Formula	Space group	Case	Functional	Result
CsAmTe2	R-3m	-	HSE06 hybrid DFT	computed band gap 0.4 eV
RuSbTe4	P2/m	NSP calculation	r²SCAN+rVV10	mean atomic volume 28 Å³/atom
SrIr2In9	P6/mmm	(11-20) plane strained biaxially by +1.2%	DFT-LDA	density of states N(E) averaged over approximately E_F ± 0.4 eV 0.333 states/eV per atom
Rb3Ce3ZrS8	R-3m	-	r²SCAN+rVV10	average electron effective mass 0.93 m_e
Sr2Pd4SnGe3	P-4m2	-	r2SCAN meta-GGA	interband part of Im ε(ω) at a photon energy of 3 eV 4.3; interband part of Im ε(ω) at a photon energy of 5 eV 7.3
La2NiSiN	P2_1/m	-	r2SCAN meta-GGA	5d-projected local density of states at the Fermi level per eV per lanthanum atom 0.32; 4f-projected local density of states at the Fermi level per eV per lanthanum atom 0.062; 3d-projected local density of states at the Fermi level per eV per nickel atom 0.75; 3p-projected local density of states at the Fermi level per eV per silicon atom 0.66; 2p-projected local density of states at the Fermi level per eV per nitrogen atom 0.20
Cs3Ac2NpS6	C2/m	-	r²SCAN+rVV10 shifted to the HSE06 gap	refractive index n (λ → ∞) 2.12; high-frequency relative permittivity 4.51; real part of the complex refractive index at 589 nm 2.29; birefringence in the long-wavelength limit 0.121; Δn(589 nm) 0.245; absorption threshold for vertical transitions at α = 1 μm⁻¹ 2.22 eV
Ca2NbO4	I4/mmm	-	r2SCAN meta-GGA	density of states N(E) averaged over approximately E_F ± 0.2 eV 0.385 states/eV per atom
KPaTe2Cl	P2_1/m	-	r²SCAN+rVV10 shifted to the HSE06 gap	refractive index n (λ → ∞) 2.19; high-frequency relative permittivity 4.80; real part of the complex refractive index at 589 nm 2.33; birefringence in the long-wavelength limit 0.303; Δn(589 nm) 0.383; absorption threshold for vertical transitions at α = 1 μm⁻¹ 2.36 eV
Rb2LiGaBi2	Ibam	-	r²SCAN+rVV10 shifted to the HSE06 gap	refractive index n along [100] at λ = 589 nm 4.38; index of refraction along b at a wavelength of 589 nm 3.36; n (E ∥ c, λ = 589 nm) 4.67
3R-WSe2	R3m	absolute temperature 600 K	r²SCAN+rVV10	median speed of the phonons responsible for heat conduction along the hardest heat-flow direction 1.1 km s⁻¹; median phonon lifetime (heat-carrying modes, minimum-κ direction) 49 ps
Sr2PdZn3	Fmmm	-	r2SCAN meta-GGA	bulk resistivity times mean free path along the axis where the product is largest 26.1 ×10⁻¹⁶ Ω m²